Task: estimate the DFT (r2SCAN) result for Zr$_2$V$_4$Ga$_3$N$_3$ (C2/c).
Answer: shear modulus 114 GPa, tensile modulus 273 GPa, Poisson's ratio 0.20, calculated density 6.90 g/cm³, bulk modulus −V(∂P/∂V) 151 GPa and universal anisotropy index A^U 0.01

Q: What does DFT (r2SCAN) give for La$_3$FeSiS$_7$ (P6$_3$)?
A: The shear modulus is 29.0 GPa, the tensile modulus is 75.8 GPa, the Poisson's ratio is 0.31, the calculated density is 4.49 g/cm³, the bulk modulus −V(∂P/∂V) is 65.6 GPa and the universal anisotropy index A^U is 0.20.